Computed values

orthorhombic Ti-V-Au compound Ti₂VAu (Ama2) by HSE06 (remark: doubtful: it includes the strain energy of another functional's geometry) => energy of formation -0.25 eV per atom
C12H10CdN6O3 (P-1) by r²SCAN+rVV10 => energy of formation -0.20 eV per atom
orthorhombic Mg₂OS (Pmmn) by r²SCAN+rVV10 => energy of formation -2.35 eV per atom
monoclinic Fr₂Hg₃Cl₈ (francium mercury chloride) (Cm) by r²SCAN+rVV10 => energy of formation -1.28 eV per atom
orthorhombic Li₃MnN₂ (lithium manganese nitride) (Cmcm) by r2SCAN => energy of formation -0.56 eV per atom
tetragonal Hf-Mn-Zn compound Hf₄MnZn₃ (P4/mmm) by r2SCAN => energy of formation -0.21 eV per atom
hexagonal Ta₃N₂S (P6₃/mmc) by PBEsol => energy of formation -0.92 eV per atom
triclinic NaZn₂(HPO₄)(PO₄) (P1̄) by r2SCAN => energy of formation -2.13 eV per atom